[DFT (r2SCAN)] tetragonal Nb-V-Ru compound NbV2Ru3 in P4/mmm: density of states at the Fermi level = 0.70 per eV per atom
[DFT (r2SCAN)] orthorhombic Y-Ni-Rh compound YNiRh in Imma: density of states at the Fermi level = 0.92 per eV per atom
[DFT (r2SCAN)] cubic Ti3ON3 in I-43m: density of states at the Fermi level = 0.20 per eV per atom
[DFT (r2SCAN)] orthorhombic Ni-Pt-Cu compound Ni6PtCu5 in Immm: density of states at the Fermi level = 0.85 per eV per atom
[DFT (r2SCAN)] Sc4PTeSe2 in P2/m: density of states at the Fermi level = 0.49 per eV per atom
[DFT (r2SCAN)] tetragonal Ti-Ta-Nb compound TiTa2Nb in P4/mmm: density of states at the Fermi level = 1.35 per eV per atom
[DFT (r2SCAN)] hexagonal Pt-Nb-Ga compound Pt2NbGa in P63/mmc: density of states at the Fermi level = 0.65 per eV per atom
[DFT (r2SCAN)] orthorhombic Ti11CuP8 (titanium copper phosphide) in Pbam: density of states at the Fermi level = 0.62 per eV per atom